Calculations on KScZrO4 (P-421m) with r²SCAN yield a D_calc of 3.95 g/cm^3, a decomposition energy (negative if stable) of 93 meV per atom and a cohesive energy E_c of 6.40 eV/atom.
Calculations on RbK2NpBr6 (P21/c) with r2SCAN+U yield a net magnetic moment μ of 0.40 μ_B/atom.
Calculations on Mg3Pt3CuZn2 (P-62m) with r²SCAN yield an unscreened free-carrier plasma energy ħω_p of 5.74 eV, a lowest of the three principal unscreened plasma energies of 5.16 eV, a position of the lowest plasmon resonance of 14.44 eV, a LSPR quality factor −ε′/ε″ (λ = 633 nm) of 0.60 and an opaque-surface solar absorptance α_sol of 36 %.
With r²SCAN, we obtain for HfTa(PO4)3 (R3c) a largest electro-optic tensor element r_ij of 1.36 pm/V, a maximum electro-optic figure of merit n³r of 6.61 pm/V and a maximum n³r/ε with ε along the applied field of 0.75 pm/V.
With r²SCAN, we obtain for Co3Ni24Ge5 (Pm-3m) an E_f of -0.12 eV/atom.
Calculations on Sc2Au3Zn (P-3m1) with r²SCAN yield an E_f of -0.72 eV/atom.
Calculations on Ce2Zn3Ge6 (Cmcm) with r²SCAN yield a d_NN(Ge–Ge) of 2.47 Å, a distance between the nearest zinc and germanium atoms of 2.53 Å and a distance between the nearest cerium and germanium atoms of 3.14 Å.
Calculations on an Y substitutional on Ti (YTi) in gamma titanium monoaluminide (1-in-16 replacement) with HSE06 yield a substitution energy E_sub of 1.09 eV.
Calculations on CoGaO3 (R-3) with HSE06 yield a computed smallest direct band-gap energy E_g,dir of 4.23 eV and a computed SOC-corrected band gap of 4.12 eV.
With rev-vdW-DF2, we obtain for Ga3AlPAs3 (R3m) a computed electronic band gap of 0.82 eV.
Calculations on a neutral interstitial O atom (O_i) in MgZr3N (Pmmm) (supercell of 30 atoms) with HISS yield a density of states within about 0.4 eV of the Fermi energy of 0.408 states/eV per atom.
Calculations on ZnGe(PO4)2 (C2/m) with r²SCAN yield a conduction-band Fröhlich electron–phonon coupling constant of 2.84, a binding energy of the electron polaron of 159 meV, a polaron mass for electrons of 0.80 m₀, a hole polaron coupling constant (Froehlich alpha) of 5.51 and a mean LO phonon frequency ω_LO of 54 meV.
With r2SCAN+rVV10 shifted to the HSE06 gap, we obtain for C11H15N3O4S (P-1) a 589 nm refractive index for polarization 18° off the c-axis of 1.66, a n(589 nm) at 36° from the a axis of 1.83 and a refractive index at 589 nm in a direction 36° from the b axis of 1.88.
With HSE06, we obtain for an Y substitutional on Hf adjacent to an Y substitutional on Hf (YHf–YHf) in o-hafnium(IV) oxide (Pca2_1) (remark: the host may rearrange around Y_Hf–Y_Hf(+2)) a net spin moment at charge +2 of 2 μB.
With r²SCAN, we obtain for BeSnP2 (I-42d) (at 600 K) a 50% quantile of the κ_L-weighted phonon frequency distribution of 62 cm^-1 and a 90% quantile of the κ_L-weighted phonon frequency distribution of 107 cm^-1.
With phonons at Γ and the response to a field (r2SCAN+D4), we obtain for Bi2SeS2 (R-3m) a total (electronic + ionic) dielectric constant passed to AMSET of 59.8 and an effective polar optical phonon energy of 26 meV.
Calculations on Y6Mg2C (C2/m) with r²SCAN yield a distance between the nearest yttrium and carbon atoms of 2.44 Å and a distance between the nearest yttrium and magnesium atoms of 3.24 Å.
Calculations on AlN (0001) covered by TiP with r²SCAN yield a specific interfacial energy of 2.15 J m-2.
Calculations on Mn on Zn's site in CdZnTe2 (I-42d) (in the growth that favours it most) with r2SCAN+rVV10 with HSE06 band edges yield an E_form at the VBM (q = -1) of 2.58 eV.
With HSE06, we obtain for a Si substitutional on Ga (SiGa) in InGaZnO4 (indium gallium zinc oxide) (P2/m) (ordered alloy structure) (remark: shallow levels aren't counted) an energetically favoured charge state throughout the gap of 1 e.
With r²SCAN, we obtain for BaSr2In3 (P4/mmm) a C11 of 39.6 GPa, a C12 of 23.4 GPa, a C13 of 23.3 GPa, a C33 of 41.6 GPa, a C44 of 28.7 GPa and a C66 of 29.8 GPa.
With r2SCAN+rVV10, we obtain for a-In14Sn13.2Al6.6Hf2.9O63.2 (remark: a learned potential made the glass; this method failed its lab check; its conductivities tend to be low) a thermal conductivity (Allen-Feldman, 100 K) of 0.421 W/(m K), a thermal conductivity (Allen-Feldman, 150 K) of 0.574 W/(m K), a thermal conductivity (Allen-Feldman, 200 K) of 0.685 W/(m K), a thermal conductivity (Allen-Feldman, 250 K) of 0.765 W/(m K), a thermal conductivity (Allen-Feldman, 400 K) of 0.892 W/(m K) and a thermal conductivity (Allen-Feldman, 500 K) of 0.930 W/(m K).
Calculations on Cu6Zn5 (Immm) with r²SCAN yield a plasma frequency of 7.53 eV, a Fermi velocity v_F (rms) of 10.8 ×10⁵ m/s, a ρ_0 × λ of 9.69 ×10⁻¹⁶ Ω m², a smallest principal plasma frequency of 7.36 eV, a ħω_p (max) of 7.66 eV and a ρλ product along the best axis of 8.95 ×10⁻¹⁶ Ω m².
With r²SCAN, we obtain for La2FeAl4Ge2 (I4/mmm) a Fermi-level density of states of 0.28 per eV per atom.
Calculations on MnCo2Pb (Fm-3m) with HSE06 (remark: doubtful) yield a lowest q = 0 optical phonon frequency ν_opt (minus sign if imaginary) of 139.3 cm^-1.
With r²SCAN, we obtain for ZrCu (Pnma) a magnitude of e²qQ/h at the Cu site of 20.0 MHz and a highest pure quadrupole resonance frequency of copper of 10.1 MHz.
Calculations on C13H12N2O3 (P-1) with r2SCAN+rVV10 yield an E_above_hull of 219 meV per atom, a cohesive energy E_c of 5.08 eV/atom and a D_calc of 1.52 g/cm^3.
Calculations on RbMgSbI6 (P312) (at 2 GPa) with r²SCAN (remark: without LO-TO splitting) yield a highest phonon wavenumber at q = 0 (without LO–TO splitting) of 228 cm^-1.
Calculations on Ga2Al3P5 (R3m) with r²SCAN yield an atomic volume of 20.4 Å³ per atom.
With r²SCAN, we obtain for Y2Ir2Zn3 (C2/m) a real permittivity ε′ at 633 nm of -5.5 and a dielectric loss factor ε″ at 633 nm wavelength of 15.
With r²SCAN, we obtain for Zr2Co2Si (C2/c) an avg. Bader charge (Zr) of 1.46 e, an avg. Bader charge (Co) of -1.19 e and an avg. Bader charge (Si) of -0.54 e.
Calculations on the Cr (110)/Ga2O3 (0001) (corundum type) interface with r2SCAN+rVV10 (remark: this method failed a lab check: a work of adhesion's change between two substrates) yield a work of separation W_sep of 1.84 J m-2, a work of adhesion (lesser of the work of separation and twice the metal surface energy) of 1.84 J m-2 and an equilibrium wetting angle θ_eq of 114 deg.